Simulation summary

At the PBEsol level, the Ru-Co-Ni compound RuCo2Ni2 (space group C2/m) shows a conventional cell volume (Z = 2) of 111.7 Å³ and a volume per atom of 11.17 Å³.

At the PBE level, CdBeSeTe (space group P3m1) shows a unit cell volume of 104.0 Å³, a number of atoms in the cell of 4 and a volume per atom of 26.00 Å³.

According to HSE06, Sc2AlHg (space group Fm-3m) has a unit cell volume of 330.3 Å³ and a number of atoms in the cell of 16.

At the r²SCAN+SOC level, Ga2In4As3Sb3 (space group P3m1) shows a volume of the unit cell (Z = 1) of 358.6 Å³ and a volume per atom of 29.88 Å³.

According to PET-OMat-S (machine-learned potential), Al2Hf4CN (space group P-3m1) has a unit cell volume (8 atoms) of 130.2 Å³ and a volume per atom of 16.28 Å³.

At the LDA level, the Mn-Fe-Co compound Mn2FeCo (space group Pmm2) (remark: doubtful) shows a volume of the conventional unit cell of 39.16 Å³ and a number of formula units Z of 1.

According to PET-OMat-S (machine-learned potential), TiNb2MoN4 (space group P3m1) has a unit cell volume of 84.15 Å³, a number of formula units Z of 1 and a volume per atom of 10.52 Å³.

At the r2SCAN level, the Ba-Pd-Cu-Al compound BaPdCuAl5 (space group Imm2) shows a unit cell volume of 308.5 Å³ and a number of atoms in the cell of 16.

At the revPBE level, Cu (space group Fm-3m) shows a unit cell volume of 49.00 Å³, a number of atoms in the cell of 4 and a volume per atom of 12.25 Å³.

According to r²SCAN+SOC, In3As2Sb (space group Immm) has a volume of the conventional unit cell (12 atoms) of 296.9 Å³.

At the PBE level, Ni2SiO4 (space group Fd-3m) shows a cell volume of 535.4 Å³, a number of atoms in the cell of 56 and a volume per atom of 9.560 Å³.

According to PET-MAD-S 1.6+D3(BJ) (machine-learned potential), W4Se5O3 (space group Cm) has a conventional cell volume (Z = 2) of 417.9 Å³.

According to PBEsol, the Nd-Mn-Ir compound Nd2MnIr2 (space group C2/m) has a unit-cell volume (20 atoms) of 398.6 Å³.

At the r²SCAN+U level, Fe5Ca6Ge5O24 (space group I41/a) shows a volume of the unit cell of 1880 Å³, a number of formula units Z of 4 and a volume per atom of 11.75 Å³.

According to r2SCAN, Tm2Ba3O5Cl2 (space group I4/mmm) has a unit cell volume of 472.6 Å³ and a number of atoms in the cell of 24.

At the PBEsol level, Mo3Cr3Ge2 (space group R32) shows a conventional cell volume (hexagonal axes, 24 atoms) of 318.8 Å³.